Q: What does MACE-MPA-0 (machine-learned potential) give for B1 C2 V1 (R3m)?
A: The unit-cell volume (hexagonal axes) is 107.2 Å³ and the number of formula units Z is 3.

Q: What does PET-MAD-S 1.6 (machine-learned potential) give for In3Ga2AlAs6 (P3m1)?
A: The unit-cell volume is 307.7 Å³ and the number of formula units Z is 1.

Q: What does r2SCAN meta-GGA give for TiRhIrIn (I-4m2)?
A: The unit-cell volume is 124.6 Å³ and the number of atoms in the cell is 8.

Q: What does DFT (PBEsol) give for In4BP4Sb (Imm2)?
A: The unit-cell volume is 472.8 Å³, the number of atoms in the cell is 20 and the volume per atom is 23.64 Å³.

Task: estimate the DFT (PBEsol) result for As2 Se3 Y4 (P6̄m2).
Answer: unit-cell volume (9 atoms) 239.9 Å³

Task: estimate the r²SCAN+rVV10 result for Cl1 Lu1 O1 (C2/m).
Answer: unit-cell volume 225.5 Å³ and number of atoms in the cell 12

Task: estimate the PET-OMAD-S (machine-learned potential) result for Be4 S3 Se1 (P4̄3m).
Answer: unit-cell volume (8 atoms) 118.6 Å³

Task: estimate the r2SCAN meta-GGA result for SbO2 (Pna21).
Answer: unit-cell volume (24 atoms) 313.0 Å³ and volume per atom 13.04 Å³

Q: What does r²SCAN+SOC give for C1 Ge2 Si2 Sn1 (P3m1)?
A: The unit-cell volume (6 atoms) is 116.7 Å³.

Task: estimate the DFT (PBE) result for NbAl (P-6m2).
Answer: unit-cell volume 34.72 Å³ and number of atoms in the cell 2

Q: What does BLYP give for C2 Ge3 Si3 (Cm)?
A: The unit-cell volume is 270.8 Å³, the number of formula units Z is 2 and the volume per atom is 16.93 Å³.

Task: estimate the PET-OMat-S (machine-learned potential) result for Al1 Co1 (P6̄m2).
Answer: unit-cell volume 24.58 Å³, number of atoms in the cell 2 and volume per atom 12.29 Å³

Task: estimate the r²SCAN+rVV10 result for Sn1 Te2 (I4/mmm).
Answer: unit-cell volume (Z = 4) 378.4 Å³

Q: What does DFT (PBEsol) give for LaCu2O4 (I41/a)?
A: The unit-cell volume is 331.2 Å³, the number of formula units Z is 4 and the volume per atom is 11.83 Å³.

Q: What does PET-MAD-S 1.6 (machine-learned potential) give for Hf5 Sc1 (P6̄2m)?
A: The unit-cell volume (Z = 1) is 136.4 Å³.

Task: estimate the r2SCAN meta-GGA result for As1 O4 Sc1 (Cmmm).
Answer: unit-cell volume 126.6 Å³ and number of formula units Z 2

Task: estimate the r²SCAN+rVV10 result for Sc3Hf4N8 (R-3m).
Answer: unit-cell volume (hexagonal axes, Z = 3) 528.8 Å³ and volume per atom 11.75 Å³

Task: estimate the DFT (PBE) result for As3 Ga1 In2 (P3m1).
Answer: unit-cell volume (Z = 1) 166.2 Å³ and volume per atom 27.70 Å³

Task: estimate the r²SCAN+rVV10 result for As2 In1 K2 Li1 (Cmce).
Answer: unit-cell volume 1262 Å³ and number of formula units Z 8

Q: What does HSE06+D3 give for Nd2 S3 (Pnma)?
A: The unit-cell volume is 454.0 Å³ and the number of atoms in the cell is 20.

Task: estimate the DFT (PBEsol) result for Au1 Ni6 Rh1 (P4/mmm).
Answer: unit-cell volume (Z = 1) 93.55 Å³

Q: What does r²SCAN+rVV10 give for omega-phase Ti?
A: The unit-cell volume is 50.63 Å³, the number of atoms in the cell is 3 and the volume per atom is 16.88 Å³.

Q: What does DFT (PBE) give for Cd1 Cs2 F6 Pb1 (Fm3̄m)?
A: The unit-cell volume (Z = 4) is 844.0 Å³.

Q: What does r²SCAN+rVV10 give for C₁₆H₁₆FNO₃ (P2₁)?
A: The unit-cell volume is 682.3 Å³ and the number of formula units Z is 2.